Calculated properties

[r2SCAN] TiMoAs (No. 189): unit-cell volume (Z = 3) = 139.3 Å³, volume per atom = 15.48 Å³
[r2SCAN] AlZrN2 (P4/mmm): cell volume = 42.96 Å³, number of formula units Z = 1
[PBEsol] Li6CSe (No. 187) (remark: doubtful): volume of the unit cell = 106.2 Å³, number of formula units Z = 1
[EAM (force field)] Zr6PtPd (No. 139): volume of the unit cell = 344.5 Å³, number of atoms in the cell = 16, volume per atom = 21.53 Å³
[r2SCAN] V2Co2Rh (No. 127): conventional cell volume (Z = 2) = 120.4 Å³, volume per atom = 12.04 Å³
[PBEsol] L12 TiPd3: unit-cell volume (Z = 1) = 57.96 Å³, volume per atom = 14.49 Å³
[PBEsol] Ag4SiGeS6 (P21): cell volume V = 500.2 Å³, number of formula units Z = 2, volume per atom = 20.84 Å³
[r2SCAN+rVV10] Cs2Cu2ThSe4 (No. 12): unit-cell volume = 508.3 Å³, number of atoms in the cell = 18
[HSE06+D3] HfO2 (R-3): cell volume V (hexagonal axes) = 656.1 Å³, number of formula units Z = 18, volume per atom = 12.15 Å³
[r2SCAN] YTaC2 (No. 166): unit cell volume (hexagonal axes, 12 atoms) = 157.8 Å³
[LDA] titanium orthosilicate (TiSiO4) (No. 216): unit cell volume (24 atoms) = 482.2 Å³
[PBE] Zr2MnP2 (No. 194): conventional cell volume = 161.8 Å³, number of formula units Z = 2
[PBEsol] Mg3ZnHg2S4Se2 (P1): conventional cell volume (12 atoms) = 287.2 Å³
[SevenNet-0 (machine-learned potential)] BaYAlO4 (No. 74): unit cell volume (Z = 4) = 425.1 Å³
[MACE-MPA-0 (machine-learned potential)] GaAlN2 (No. 166): cell volume V (hexagonal axes) = 109.2 Å³, number of formula units Z = 3
[r2SCAN] SrInCuS2Se (Cmcm): cell volume V (24 atoms) = 530.9 Å³